Computed values

[DFT-r2SCAN] Cd7Cs3 (Cmmm): magnetic moment = 0.00 μB/atom
[DFT-r2SCAN] AsSc3Se2 (Immm): D_calc = 4.97 g/cm³, E_hull (compound itself excluded from the hull) = 6 meV/atom, density of states at the Fermi energy = 0.49 per eV per atom
[DFT-r2SCAN] K3S8Sc3Ti (R-3m): ab-plane effective electron mass = 1.4 mₑ, m_e*[001] = 4.4 mₑ
[G₀W₀@r2SCAN (with r2SCAN's spin-orbit coupling added)] Br4Cl8K6Pd3 (Amm2): calculated minimum direct band gap (G0W0+SOC) = 3.73 eV, calculated G0W0+SOC direct–fundamental gap difference = 0.00 eV
[DFT-r2SCAN] AlMnS7Sm3 (P6_3): bulk modulus divided by modulus of rigidity = 1.81, longitudinal wave speed c_L = 4.78 km s⁻¹, transverse speed of sound = 2.69 km s⁻¹, mean sound speed = 2.99 km s⁻¹, θ_Debye = 320 K, κ_L,min = 0.73 W/(m·K)
[r2SCAN + spin-orbit coupling] H9Li5Pt2 (I4/mcm) (remark: The undoped crystal's own electrons and holes change the coefficient by 10 μV/K or more up to 10¹⁹ per cm³ at 300 K, up to 10²⁰ at 600 K and up to 10²⁰ at 900 K, and the second set's often at heavier doping and lower temperature too. Those values, of which some even have their sign reversed, hang on the gap, and on giving electrons and holes the same relaxation time. r2SCAN usually makes a gap too narrow. HSE06 gives these bands a gap of 0.78 eV): Seebeck coefficient S of the undoped material at 300 K = -181 uV/K, Seebeck coefficient S of the undoped material at 600 K = -116 uV/K, Seebeck coefficient S of the undoped material at 900 K = -106 uV/K
[DFT-HSE06] B1 lead(II) selenide, Tl at the Pb position: (0/-1) CTL above the VBM = 0.00 eV, (0/-1) CTL below the CBM = 0.72 eV
[r2SCAN+U+rVV10 shifted to the HSE06 gap] Pb2VBr6 (R-3): n_⊥c (λ = 589 nm) = 2.26, refractive index along the c axis at 589 nm = 2.21
[r2SCAN+rVV10] C11H10Cl2N2O4 (P-1): hole effective mass along a direction 21° from [101] = 4.9 mₑ, hole effective mass along a direction 19° from [11−1] = 25 mₑ, hole effective mass along a direction 17° from [1−1−1] = 48 mₑ
[r2SCAN + spin-orbit coupling] C8H8FNO (Cc): r2SCAN gap with SOC = 3.27 eV
[r2SCAN with HSE06 band edges] osmium ditelluride (Pnnm), Br at the Te position, at the defect's most favorable μ limit: defect formation energy of the +1 charge state for E_F at the valence band edge = 1.60 eV, defect formation energy of the 0 charge state for E_F at the valence band edge = 2.27 eV, defect formation energy of the -1 charge state for E_F at the valence band edge = 3.23 eV
[DFT-r2SCAN] MnNiRuZn (P4mm): optical absorption per unit volume of a small spherical particle in water between 400 and 700 nm = 12 μm²/μm³, optical absorption per unit volume of a small spherical particle in water between 700 and 1350 nm = 3.9 μm²/μm³
[DFT-r2SCAN] BaIn2Pt2 (P4/nmm): calculated E_g = 0.00 eV
[DFT-PBEsol] As2Te3, sheet: calculated minimum direct band gap = 0.810 eV
[DFT-r2SCAN] VMo5 (Cmmm) (remark: without LO-TO splitting): ω_max(Γ) = 294 cm^-1
[DFT-r2SCAN] AsCrTe (Pca2_1): maximum phonon frequency = 257 cm^-1, average phonon wavenumber = 167 cm^-1, Θ_D from the first moment of the phonon DOS = 321 K, widest phononic band gap = 50 cm^-1, ZPE = 31.1 meV/atom, heat capacity per unit mass at constant volume and 298 K = 0.277 J/g·K